Within DFT (r2SCAN), CaO$_{6}$PoRa$_{2}$ in Fm$\bar{3}$m is found to have an electron density of states mass of 0.46 m_e, an effective density of conduction states at 300 K of 7.7e+18 per cm³, a distance to the next conduction band of 3.71 eV, a hole mass of 2.6 m_e, a hole density of states mass of 10 m_e and an effective density of valence states at 300 K of 8.2e+20 per cm³.